DFT results

Br2 Cs2 F4 Zr1 (I4/mmm, no. 139) / r2SCAN + SOC / spin splitting of the valence band 0.00 meV / k-linear spin-splitting coefficient of the valence band 0.00 eV Å / conduction band spin-splitting energy 0.00 meV / spin-splitting coefficient α for conduction electrons 0.00 eV Å
Cs2H4TeO6 (C2/c) / r2SCAN + SOC / spin splitting of the valence band 0.00 meV / k-linear spin-splitting coefficient of the valence band 0.00 eV Å / conduction band spin-splitting energy 0.00 meV / spin-splitting coefficient α for conduction electrons 0.00 eV Å